Calculated properties

With DFT-r2SCAN, we obtain for diyttrium carbide electride (R-3m) a volume of the unit cell (hexagonal axes, 9 atoms) of 208.9 Å³ and a volume per atom of 23.21 Å³.